Calculated properties

When OsMnSn4 (space group I422, no. 97) is calculated with r2SCAN (remark: another spin order may be lower), the total magnetic moment is 3.00 μB/formula unit.

We ran r2SCAN on TbNiSiH2 (space group P63/mmc, no. 194) (remark: 4f moments left out) and found that its net moment m per formula unit is 0.00 μ_B.

We ran r²SCAN+rVV10 on MoHg7As6P7 (space group R3) and found that its net magnetic moment is 0.00 μB per formula unit.

When TiMoN2 (space group P63/mmc, no. 194) is calculated with r2SCAN, the magnetic moment is 0.00 μB/formula unit.

When KNa2ScI6 (space group R3) is calculated with r²SCAN+rVV10, the net magnetic moment is 0.00 μB/formula unit.

When CsSn2Se5 (space group C2) is calculated with r²SCAN+rVV10, the total magnetic moment is 0.00 μB per formula unit.

We ran SCAN on half-Heusler ErNiSb (space group F-43m) (remark: other calculations of this phase find no net moment) and found that its magnetic moment is 3.00 μB per formula unit.

When Ga24GeSi7C8N24 (space group Cm, no. 8) is calculated with r²SCANh, the magnetic moment is 0.00 μB/formula unit.

When Ca(ClO4)2·4H2O (space group Fddd, no. 70) is calculated with r²SCAN+D3, the net moment per formula unit is 0.00 μB.

When IrMoO5 (space group P-1, no. 2) is calculated with r²SCAN+rVV10 (remark: the magnetic order is undecided), the magnetic moment per formula unit is 0.10 μB.

We ran PBEsol+SOC on Fe2Ni3Ag (space group P4/mmm, no. 123) (remark: another spin order may be lower) and found that its net moment is 6.83 μB/formula unit.

When Fe2O(SO4)2 (space group Cmce) is calculated with r²SCAN+U, the total spin moment is 0.00 μB per formula unit.

When Cs8Sm7YGe8Se32 (space group P1) is calculated with HSEsol (remark: 4f moments left out), the total magnetic moment per formula unit is 0.00 μB.

When Cs2AgAu (space group I41/amd) is calculated with r2SCAN, the total magnetic moment is 0.00 μB/formula unit.

We ran r²SCAN+rVV10 on LiMg2(OH)2F3 (space group P3m1) and found that its net moment is 0.00 μB/formula unit.

When Ga13O6Se9 (space group C2, no. 5) is calculated with r2SCAN, the magnetic moment is 0.00 μB/formula unit.

We ran LDA on UPt4Sn (space group F-43m, no. 216) (remark: another spin order may be lower) and found that its total magnetic moment per formula unit is 2.03 μB.

We ran r²SCAN+rVV10 on Ag2ScSbO5 (space group I4/mmm, no. 139) and found that its magnetic moment per formula unit is 0.00 μB.

We ran r2SCAN on Pd2S (space group Pn-3m, no. 224) and found that its total magnetic moment is 0.00 μB per formula unit.

We ran r²SCAN+rVV10 on Ga4GeS4 (space group Cc, no. 9) and found that its magnetic moment is 0.00 μB/formula unit.

When Ti4ON3 (space group Pm-3m, no. 221) is calculated with r2SCAN, the magnetic moment is 0.00 μB/formula unit.

When spinel Y2MgS4 is calculated with r2SCAN, the net magnetic moment is 0.00 μB per formula unit.

We ran r²SCAN+rVV10 on Rb4Pd3Br10 (space group I4/mmm, no. 139) and found that its magnetic moment is 0.00 μB/formula unit.

When Al2Se (space group P-3m1, no. 164) is calculated with r²SCAN+rVV10, the total magnetic moment per formula unit is 0.00 μB.